r2SCAN with HSE06 band edges predicts that Al on Si's site in BaCa2Si3O9 [P-1] (site 2i at 0.38 0.4 0.78) (remark: further charges may be stable) has a zero phonon line (electron capture at charge 0) of 4.83 eV, a relaxation energy (electron capture at charge 0) of 1.35 eV, a mean phonon energy (electron capture at charge 0) of 58 meV, a lower bound on the Huang Rhys factor (electron capture at charge 0) of 23.1, a classical barrier to nonradiative capture (electron capture at charge 0) of 2.26 eV and an emission peak if radiative (electron capture at charge 0) of 3.48 eV.
r2SCAN with HSE06 band edges gives V on Sc's site in ScVO2(SeO3)2 [P21/c] a zero phonon line (electron capture at charge +1) of 2.12 eV, a relaxation energy (electron capture at charge +1) of 0.71 eV, a mean phonon energy (electron capture at charge +1) of 76 meV, a lower bound on the Huang Rhys factor (electron capture at charge +1) of 9.4, a classical barrier to nonradiative capture (electron capture at charge +1) of 0.70 eV and an emission peak if radiative (electron capture at charge +1) of 1.41 eV.